Calculated properties

[PET-OMAD-S (machine-learned potential)] B1 CHf: mean linear thermal expansion coefficient at 300 K = 6.658 10⁻⁶/K, mean Grüneisen parameter at 300 K = 1.746, heat capacity at constant pressure at 300 K = 38.76 J/(mol K), entropy at 298.15 K = 41.58 J/(mol K) [expt.: linear thermal expansion coefficient = 6.3 10⁻⁶/K (ceramic, mean up to the given temperature), heat capacity = 37.5 J/(mol K) (298 K), standard entropy = 41.21 J/(mol K) (298 K)]
[a learned potential, harmonic, on a structure that the potential relaxed and DFT didn't] γ′-Co3Ta: ratio of the lowest phonon gap's upper edge to its lower (1 if there is no gap) by a learned potential = 1, zero-point energy by a learned potential = 37.8 meV per atom, vibrational entropy at 298 K by a learned potential = 111.2 J/(mol K)
[PBEsol] In2NP (P3m1, #156): entropy at 298.15 K = 115.40 J/(mol K)
[PET-OMAD-S (machine-learned potential)] GaInN2 (R3m, #160): lowest optical phonon at the zone centre (negative if imaginary) = 101.3 cm⁻¹, mean linear thermal expansion coefficient at 300 K = 4.563 10⁻⁶/K, thermal expansion coefficient across the c axis at 300 K = 4.988 10⁻⁶/K, thermal expansion coefficient along the c axis at 300 K = 3.713 10⁻⁶/K, mean Grüneisen parameter at 300 K = 0.865, heat capacity at constant pressure at 300 K = 76.00 J/(mol K)